At the r2SCAN+rVV10 level, CuGeTe₄ (C2/m, monoclinic) shows a volume of the conventional unit cell (Z = 2) of 301.4 Å³.
At the GGA-PBEsol level, Mg₂CdZnSe₄ (R-3m, rhombohedral) shows a volume of the unit cell (hexagonal axes, 24 atoms) of 489.0 Å³.
At the PET-OMAD-S (machine-learned potential) level, ScAuO₂ (R-3m, rhombohedral) shows a unit cell volume (hexagonal axes, 12 atoms) of 162.4 Å³.
At the r2SCAN+rVV10 level, YPo (Fm-3m) shows a cell volume (8 atoms) of 250.5 Å³.
At the r²SCAN level, Ba₃PbO₄ (Pmn2₁, orthorhombic) shows a volume of the conventional unit cell of 331.0 Å³ and a number of formula units Z of 2.
At the GGA-PBEsol level, Ti₂Pd₂GeSi (R3m, rhombohedral) shows a cell volume (hexagonal axes) of 599.8 Å³ and a number of atoms in the cell of 36.
At the PET-OMAD-S (machine-learned potential) level, In₃Ga₂As₄Sb (R3m, rhombohedral) shows a unit cell volume (hexagonal axes) of 816.1 Å³, a number of formula units Z of 3 and a volume per atom of 27.20 Å³.
According to MACE-MPA-0 (machine-learned potential), B₅PBi₂Sb₂ (I-4m2, tetragonal) has a unit cell volume of 355.6 Å³ and a number of atoms in the cell of 20.
At the MACE-MPA-0 (machine-learned potential) level, Ga2CS (R3m) shows a unit cell volume (hexagonal axes, 12 atoms) of 191.1 Å³.
At the r²SCAN level, RbLi₂AlF₆ (R-3, rhombohedral) shows a volume of the unit cell (hexagonal axes, 30 atoms) of 414.9 Å³.
At the rigid-ion Morse (force field) level, CaSnO₃ (calcium metastannate) (Imma, orthorhombic) shows a unit cell volume of 250.0 Å³, a number of atoms in the cell of 20 and a volume per atom of 12.50 Å³.
At the r²SCAN level, Li₃Ag₃Pb₂ (R3m, rhombohedral) shows a cell volume V (hexagonal axes, 24 atoms) of 457.4 Å³.